crystal, space group, functional, result
LiBaPuS₃, "P2₁/m, #11", r2SCAN+rVV10, nearest neighbours (Li–S) 2.39 Å; nearest neighbours (Pu–S) 2.77 Å; nearest neighbours (Ba–S) 3.21 Å
Co3Si, I4/mmm, r²SCAN, density of states within about 0.4 eV of the Fermi level 0.972 states/eV per atom; spin polarisation near the Fermi level -62.84 %; largest spin moment on one atom 1.595 μB